DFT results

compound, symmetry, system, method, result
BaSnV2O8, P-3m1, -, HISS+SOC, mean electron mass 2.37 electron masses
Sc2Se2S, C2/m, -, DFT (r2SCAN), bulk over shear modulus 1.43; longitudinal sound speed 5.14 km/s; transverse sound speed 3.10 km/s; mean sound speed 3.42 km/s; Debye temperature 358 K; minimum lattice thermal conductivity 0.78 W/(m K)
Ti5O9, P-1, -, r²SCAN+U, log moment slope with log volume 0.22; hydrostatic bulk modulus 186 GPa
Y3RhPd2, P4/mmm, -, DFT (r2SCAN), states at the Fermi level per eV per atom of its element (Y 4d) 0.56; states at the Fermi level per eV per atom of its element (Rh 4d) 0.65; states at the Fermi level per eV per atom of its element (Pd 4d) 0.15
Ba2InIrO6, C2/m, -, DFT (r2SCAN), Curie temperature 32 K; mean field temperature 54 K; Curie Weiss temperature 53 K; magnon bandwidth 30 meV; spin wave stiffness 28 meV Å²; exchange stiffness 0.16 pJ/m
Mg2AgGe2, P4/mbm, -, DFT (r2SCAN), shear modulus 22.4 GPa; Young's modulus 60.4 GPa; Poisson ratio 0.35; density 5.24 g/cm³; hydrostatic bulk modulus 67.2 GPa; universal anisotropy index 1.2
C18H9N5, P-1, -, r²SCAN+rVV10, mean electron mass 13.00 electron masses
Ti2VC2, C2/m, "(101)-oriented surface, top layer Ti2VC2, then Ti2VC2", DFT (r2SCAN), work function 4.05 eV